Simulation summary

We ran DFT (r2SCAN) on HgAl2S3 (P-3m1) and found that its ρ is 4.40 g/cm³, its atomisation energy per atom is 3.76 eV per atom and its total density of states (TDOS) at EF is 0.06 per eV per atom. When MgNb₄O₁₀ (P1, No. 1) is calculated with DFT (r2SCAN), the bulk modulus B is 161 GPa. We ran DFT (r2SCAN) on a crystalline MoAlC₂ gate on a-HfO₂, with 7 interfacial O atoms per nm² (remark: a learned potential made the glass) and found that its Φm,vac (separated metal slab) is 5.689 eV. We ran r2SCAN+U on CoGa2IrO8 (Cmmm) and found that its bandgap calculated with spin–orbit coupling (SOC) is 0.00 eV. We ran DFT (r2SCAN) on Pt₄GaGe (P4/mmm, No. 123) and found that its free-carrier plasma frequency is 6.00 eV, its root-mean-square Fermi velocity is 12.6 ×10⁵ m/s, its resistivity–mean free path product (ρλ) is 17.8 ×10⁻¹⁶ Ω m², its minimum plasma energy ħω_p is 5.99 eV, its maximum plasma frequency is 6.00 eV and its figure of merit ρλ along the optimal transport axis is 17.8 ×10⁻¹⁶ Ω m². When K₃NaO(NO₂)₂ (Immm, No. 71) is calculated with r2SCAN shifted to the HSE06 gap, the calculated offset of the absorption onset above the band gap is 0.00 eV, the E_onset (direct absorption, α = 10/μm) is 5.78 eV, the linear absorption coefficient (direct transitions, 589 nm) is 1.1 per μm and the theoretical maximum power conversion efficiency of a 0.5 μm thick solar cell from direct absorption is 12.9 %. We ran DFT (r2SCAN) on ordered YAu₂In₀.₅Ga₁.₅ (P4̄m2, No. 115) and found that its number of 5p electrons per indium atom in filled states is 2.3, its normalized first moment of the occupied In 5p projected density of states about EF is -3.56 eV, its number of 4s electrons per gallium atom in filled states is 1.3, its normalized first moment of the occupied Ga 4s projected density of states about EF is -6.86 eV, its number of 4p electrons per gallium atom in filled states is 2.5 and its normalized first moment of the occupied Ga 4p projected density of states about EF is -3.31 eV. When V₂Te₃I₄ (P3̄m1, No. 164) is calculated with r2SCAN+D4, the ρ is 5.41 g/cm³ and the energy relative to competing phases is 40 meV per atom. When NiBe₂ (P6₃/mmc, No. 194) is calculated with DFT (r2SCAN), the magnetization M is 0.0 μB per atom. When substitutional Zn on the Fe site in CuAl2-type iron digermanide (1 in 8) is calculated with DFT (r2SCAN), the lattice parameter a is 5.955 Å, the unit-cell edge length c is 4.949 Å, the average bond length at the dopant site (10 nearest neighbors) is 2.639 Å and the change in average atomic volume is 1.895 %. When Nb3Ru5Cu4 (Pmmm) is calculated with hybrid DFT (HSE06), the calculated band gap Eg is 0.0 eV. When ordered ScIn₀.₅Ga₀.₅S₃ (Pm, No. 6) is calculated with rVV10, the mean atomic volume is 24 A^3/atom.